Crystal & Symmetry & Case & Theory & Remark & Result \\
\hline
CaSnF6 & R-3 & holes & r2SCAN+SOC & The holes are so heavy that they may hop rather than move in bands, which the calculation assumes & Seebeck coefficient at 300 K (doping 1e+18 per cm³) 878 μV/K; Seebeck coefficient at 300 K (doping 1e+19 per cm³) 679 μV/K; Seebeck coefficient at 300 K (doping 1e+20 per cm³) 481 μV/K; Seebeck coefficient at 300 K (doping 1e+21 per cm³) 284 μV/K \\
wurtzite GaAs & P63mc & self-trapped electron & r²SCAN & no self-trapped carrier was found & trapping energy 0.00 eV \\
hexagonal Mg2CoSn & P63/mmc & +2% uniaxial strain along [11-20] & r²SCAN & - & lowest optical phonon at the zone centre (negative if imaginary) 80.45 cm⁻¹ \\
LiBiOSe & P4/nmm & -2.25% biaxial strain in the (001) plane & r²SCAN & - & energy relative to the unstrained cell 9.267 meV/atom; mean in-plane stress, positive in tension -3.830 GPa \\
trigonal Ta2NiS4 & P-3m1 & sheet, 1 layer & r2SCAN+rVV10 & doubtful & orbital moment of the most magnetic element 0.055 μB \\
ScNb3C3 & P42/mnm & - & r²SCAN & - & density 6.46 g/cm³; cohesive energy 7.34 eV/atom; states at Fermi level 0.222 per eV per atom \\
monoclinic Na2ZnGe2S6 & Cc & - & r²SCAN & - & elastic constant (C46) 2.2 GPa \\
tetragonal AgCuInGaTe4 & I-4 & - & r2SCAN+rVV10 & - & lattice thermal conductivity along a at 300 K by the Boltzmann equation in r2SCAN 3.67 W/(m K); lattice thermal conductivity along b at 300 K by the Boltzmann equation in r2SCAN 3.67 W/(m K); lattice thermal conductivity along c at 300 K by the Boltzmann equation in r2SCAN 3.35 W/(m K); free path beyond which half of the heat is carried at 300 K by the Boltzmann equation in r2SCAN 128.8 nm; mean lattice thermal conductivity with one isotope of each element at 300 K by the Boltzmann equation in r2SCAN 3.59 W/(m K); share of the heat-carrying phonons' scattering that is by four-phonon collisions at 300 K by the Boltzmann equation in r2SCAN 20.5 % \\